Simulation summary

Within r2SCAN meta-GGA, Cu2TeSeS2 (#36) is found to have an n-type DOS effective mass of 3.5 m0, a conduction-band effective DOS at 300 K of 1.6e+20 cm⁻³, a ΔE to next CB of 0.02 eV, a valence-band hole effective mass of 0.91 m0, a valence-band density-of-states effective mass of 1.0 m0 and a Nv at 300 K of 2.6e+19 cm⁻³. Within r2SCAN+U, MoGaO3 (#15) is found to have an n-type DOS effective mass of 0.44 m0, a conduction-band effective DOS at 300 K of 7.2e+18 cm⁻³, a gap to the next-higher conduction band in the same spin channel of 0.92 eV, a valence-band hole effective mass of 8.6 m0, a valence-band density-of-states effective mass of 8.6 m0 and a Nv at 300 K of 6.3e+20 cm⁻³. Within r2SCAN+rVV10, Cs2HgCl2F2 (I4/mmm) is found to have an n-type DOS effective mass of 0.59 m0, a conduction-band effective DOS at 300 K of 1.1e+19 cm⁻³, a ΔE to next CB of 3.56 eV, a valence-band hole effective mass of 2.7 m0, a valence-band density-of-states effective mass of 4.7 m0 and a Nv at 300 K of 2.5e+20 cm⁻³. Within r2SCAN+U, V2Co2O7 (#14) is found to have an n-type DOS effective mass of 16 m0, a conduction-band effective DOS at 300 K of 1.7e+21 cm⁻³, a gap to the next-higher conduction band in the same spin channel of 0.00 eV, a valence-band hole effective mass of 8.9 m0, a valence-band density-of-states effective mass of 12 m0 and a Nv at 300 K of 1.1e+21 cm⁻³. Within r2SCAN+U, KNi4P3O12 (#58) is found to have an n-type DOS effective mass of 6.1 m0, a conduction-band effective DOS at 300 K of 3.7e+20 cm⁻³, a gap to the next-higher conduction band in the same spin channel of 0.00 eV, a spin splitting between the conduction band edges of 0.29 eV, a valence-band hole effective mass of 2.6 m0 and a valence-band density-of-states effective mass of 3.4 m0. K2SrGeCl6 (R3) was studied in r2SCAN+rVV10, where its n-type DOS effective mass equals 5.0 m0, its conduction-band effective DOS at 300 K equals 2.8e+20 cm⁻³, its ΔE to next CB equals 0.03 eV, its valence-band hole effective mass equals 2.1 m0, its valence-band density-of-states effective mass equals 2.2 m0 and its Nv at 300 K equals 8.3e+19 cm⁻³. C10H22N4S2 (#14) was studied in r2SCAN+rVV10, where its n-type DOS effective mass equals 2.5 m0, its conduction-band effective DOS at 300 K equals 9.8e+19 cm⁻³, its ΔE to next CB equals 0.03 eV, its valence-band hole effective mass equals 5.1 m0, its valence-band density-of-states effective mass equals 5.9 m0 and its Nv at 300 K equals 3.6e+20 cm⁻³. Within r2SCAN+rVV10, C12H9Br3N2Zn (#2) is found to have an n-type DOS effective mass of 4.4 m0, a conduction-band effective DOS at 300 K of 2.4e+20 cm⁻³, a ΔE to next CB of 0.06 eV, a valence-band hole effective mass of 7.1 m0, a valence-band density-of-states effective mass of 5.8 m0 and a Nv at 300 K of 3.5e+20 cm⁻³. Within r2SCAN+rVV10, SrSnSe2 (Pmn21) is found to have an n-type DOS effective mass of 1.0 m0, a conduction-band effective DOS at 300 K of 2.5e+19 cm⁻³, a ΔE to next CB of 0.08 eV, a valence-band hole effective mass of 0.24 m0, a valence-band density-of-states effective mass of 0.72 m0 and a Nv at 300 K of 1.5e+19 cm⁻³. Within r2SCAN+U, VBa2O4 (#14) is found to have an n-type DOS effective mass of 11 m0, a conduction-band effective DOS at 300 K of 9e+20 cm⁻³, a gap to the next-higher conduction band in the same spin channel of 0.00 eV, a valence-band hole effective mass of 19 m0, a valence-band density-of-states effective mass of 16 m0 and a Nv at 300 K of 1.5e+21 cm⁻³. UBi3Tl3S8 (#166) was studied in r2SCAN+rVV10, where its n-type DOS effective mass equals 0.23 m0, its conduction-band effective DOS at 300 K equals 2.8e+18 cm⁻³, its gap to the next-higher conduction band in the same spin channel equals 0.36 eV, its valence-band hole effective mass equals 42 m0, its valence-band density-of-states effective mass equals 13 m0 and its Nv at 300 K equals 1.2e+21 cm⁻³. MgCeSbN (#129) was studied in r2SCAN meta-GGA, where its n-type DOS effective mass equals 10 m0, its conduction-band effective DOS at 300 K equals 8.3e+20 cm⁻³, its ΔE to next CB equals 0.00 eV, its valence-band hole effective mass equals 0.47 m0, its valence-band density-of-states effective mass equals 1.9 m0 and its Nv at 300 K equals 6.5e+19 cm⁻³. RhGaSr2O5 (#36) was studied in r2SCAN meta-GGA, where its n-type DOS effective mass equals 1.6 m0, its conduction-band effective DOS at 300 K equals 5e+19 cm⁻³, its ΔE to next CB equals 0.00 eV, its valence-band hole effective mass equals 5.6 m0, its valence-band density-of-states effective mass equals 7.5 m0 and its Nv at 300 K equals 5.2e+20 cm⁻³. Within r2SCAN meta-GGA, Cs2SeF6 (P-3m1) is found to have an n-type DOS effective mass of 2.0 m0, a conduction-band effective DOS at 300 K of 7e+19 cm⁻³, a ΔE to next CB of 0.57 eV, a valence-band hole effective mass of 15 m0, a valence-band density-of-states effective mass of 23 m0 and a Nv at 300 K of 2.8e+21 cm⁻³. C12H16ClN (P21) was studied in r2SCAN+rVV10, where its n-type DOS effective mass equals 13 m0, its conduction-band effective DOS at 300 K equals 1.2e+21 cm⁻³, its ΔE to next CB equals 0.00 eV, its valence-band hole effective mass equals 5.0 m0, its valence-band density-of-states effective mass equals 4.6 m0 and its Nv at 300 K equals 2.4e+20 cm⁻³. TlPuC2O6 (#15) was studied in r2SCAN meta-GGA, where its n-type DOS effective mass equals 35 m0, its conduction-band effective DOS at 300 K equals 5.1e+21 cm⁻³, its gap to the next-higher conduction band in the same spin channel equals 0.00 eV, its valence-band density-of-states effective mass equals 33 m0, its Nv at 300 K equals 4.8e+21 cm⁻³ and its spacing between the uppermost valence band and the next one of like spin equals 0.00 eV. Within r2SCAN meta-GGA, Rb2TlAlO4 (I-4) is found to have an n-type DOS effective mass of 0.51 m0, a conduction-band effective DOS at 300 K of 9.2e+18 cm⁻³, a ΔE to next CB of 3.94 eV, a valence-band hole effective mass of 10 m0, a valence-band density-of-states effective mass of 20 m0 and a Nv at 300 K of 2.3e+21 cm⁻³. AgCsB2Br8 (#147) was studied in r2SCAN+rVV10, where its n-type DOS effective mass equals 0.48 m0, its conduction-band effective DOS at 300 K equals 8.2e+18 cm⁻³, its ΔE to next CB equals 0.98 eV, its valence-band hole effective mass equals 2.8 m0, its valence-band density-of-states effective mass equals 9.3 m0 and its Nv at 300 K equals 7.1e+20 cm⁻³. Cr4GaAgS8 (#216) was studied in r2SCAN meta-GGA, where its n-type DOS effective mass equals 0.46 m0, its conduction-band effective DOS at 300 K equals 7.9e+18 cm⁻³, its gap to the next-higher conduction band in the same spin channel equals 0.50 eV, its valence-band hole effective mass equals 3.1 m0, its valence-band density-of-states effective mass equals 7.2 m0 and its Nv at 300 K equals 4.9e+20 cm⁻³. PdHgKCl6 (#5) was studied in r2SCAN+rVV10, where its n-type DOS effective mass equals 9.9 m0, its conduction-band effective DOS at 300 K equals 7.8e+20 cm⁻³, its gap to the next-higher conduction band in the same spin channel equals 0.02 eV, its valence-band hole effective mass equals 42 m0, its valence-band density-of-states effective mass equals 14 m0 and its Nv at 300 K equals 1.4e+21 cm⁻³. CsYSeS (P-3m1) was studied in r2SCAN+rVV10, where its n-type DOS effective mass equals 1.2 m0, its conduction-band effective DOS at 300 K equals 3.2e+19 cm⁻³, its ΔE to next CB equals 0.29 eV, its valence-band hole effective mass equals 0.88 m0, its valence-band density-of-states effective mass equals 2.1 m0 and its Nv at 300 K equals 7.6e+19 cm⁻³. Bi2VSe4 (C2/m) was studied in r2SCAN+rVV10, where its n-type DOS effective mass equals 0.59 m0, its conduction-band effective DOS at 300 K equals 1.1e+19 cm⁻³, its gap to the next-higher conduction band in the same spin channel equals 0.02 eV, its spin splitting between the conduction band edges equals 0.02 eV, its valence-band hole effective mass equals 2.7 m0 and its valence-band density-of-states effective mass equals 1.5 m0. V4O5F7 (P1) was studied in r2SCAN+U, where its n-type DOS effective mass equals 5.2 m0, its conduction-band effective DOS at 300 K equals 3e+20 cm⁻³, its gap to the next-higher conduction band in the same spin channel equals 0.12 eV, its valence-band density-of-states effective mass equals 25 m0, its Nv at 300 K equals 3.2e+21 cm⁻³ and its spacing between the uppermost valence band and the next one of like spin equals 0.02 eV. Mn2FeP3O12 (#15) was studied in r2SCAN+U, where its n-type DOS effective mass equals 3.2 m0, its conduction-band effective DOS at 300 K equals 1.4e+20 cm⁻³, its gap to the next-higher conduction band in the same spin channel equals 0.00 eV, its spin splitting between the conduction band edges equals 2.45 eV, its valence-band hole effective mass equals 2.5 m0 and its valence-band density-of-states effective mass equals 1.8 m0.